Calculations on larnite (calcium orthosilicate) (site: Ca1) with r²SCAN+U ΔSCF, scaled to measurement yield an estimated energy of Eu²⁺'s lowest 4f-5d absorption of 3.00 eV.